Calculated properties

| Formula | Space group | System | Method | Remark | Thermopower at 900 K for a doping level of 1e+18 cm⁻³ [μV/K] | Thermopower at 900 K for a doping level of 1e+19 cm⁻³ [μV/K] | Thermopower at 900 K for a doping level of 1e+20 cm⁻³ [μV/K] | Thermopower at 900 K for a doping level of 1e+21 cm⁻³ [μV/K] |
|---|---|---|---|---|---|---|---|---|
| orthorhombic BaCuScSe3 | Cmcm, #63 | conduction electrons | r²SCAN with spin–orbit coupling | The undoped crystal's own electrons and holes change the coefficient by 10 μV/K or more up to 10¹⁸ per cm³ at 900 K, and the second set's often at heavier doping and lower temperature too. Those values hang on the gap, and on giving electrons and holes the same relaxation time. r2SCAN usually makes a gap too narrow. HSE06 gives these bands a gap of 1.37 eV | -406 | -416 | -230 | -86 |
| Ruddlesden–Popper NaPrTiO4 | - | hole transport | r²SCAN with spin–orbit coupling | - | 875 | 677 | 478 | 281 |
| Ga3AlP4 | I-42m | electrons | r²SCAN with spin–orbit coupling | - | -678 | -480 | -287 | -126 |
| titanite-type CaAlTaO5 | - | conduction electrons | HSE06 with spin–orbit coupling | - | -769 | -571 | -374 | -190 |